Y2Pt6Ge (space group C2/m) by DFT-r2SCAN => hyperbolic bandwidth 0.00 eV, average interband ε₂ between 800 and 2500 nm 36
GaPt2YSi (space group P4/nmm, no. 129) by DFT-r2SCAN => hyperbolic bandwidth 0.00 eV, average interband ε₂ between 800 and 2500 nm 35
Ni8Sb (space group I4/mmm, no. 139) by DFT-r2SCAN => hyperbolic bandwidth 0.00 eV, average interband ε₂ between 800 and 2500 nm 45
Sn3Au2Ca2 (space group C2/m, no. 12) by DFT-r2SCAN => hyperbolic bandwidth 0.00 eV, average interband ε₂ between 800 and 2500 nm 37
Ca3Pd3Ga8 (space group C2/m) by DFT-r2SCAN => hyperbolic bandwidth 0.00 eV, average interband ε₂ between 800 and 2500 nm 47
Ag4Mg3Ca2 (space group Cmce, no. 64) by DFT-r2SCAN => hyperbolic bandwidth 0.00 eV, average interband ε₂ between 800 and 2500 nm 44
Ca2Pt3Ge5 (space group Ibam) by DFT-r2SCAN => hyperbolic bandwidth 0.00 eV, average interband ε₂ between 800 and 2500 nm 36
PdFeTa2 (space group P4/mmm, no. 123) by DFT-r2SCAN => hyperbolic bandwidth 0.00 eV, average interband ε₂ between 800 and 2500 nm 52
Zn2AgMg3 (space group Cmmm, no. 65) by DFT-r2SCAN => hyperbolic bandwidth 0.00 eV, average interband ε₂ between 800 and 2500 nm 52
ZnNi8Si2 (space group C2/m, no. 12) by DFT-r2SCAN => hyperbolic bandwidth 0.00 eV, average interband ε₂ between 800 and 2500 nm 43
Pd3La2Ca (space group P4/mmm, no. 123) by DFT-r2SCAN => hyperbolic bandwidth 0.00 eV, average interband ε₂ between 800 and 2500 nm 16
Ga2Pd4MgY (space group R-3m, no. 166) by DFT-r2SCAN => hyperbolic bandwidth 0.00 eV, average interband ε₂ between 800 and 2500 nm 22
Zn8Ag4La (space group I4/mmm, no. 139) by DFT-r2SCAN => hyperbolic bandwidth 0.00 eV, average interband ε₂ between 800 and 2500 nm 52
Ca4In3Ga (space group P4/mmm) by DFT-r2SCAN => hyperbolic bandwidth 0.00 eV, average interband ε₂ between 800 and 2500 nm 14
Ag4BaGe (space group Cmcm, no. 63) by DFT-r2SCAN => hyperbolic bandwidth 0.00 eV, average interband ε₂ between 800 and 2500 nm 40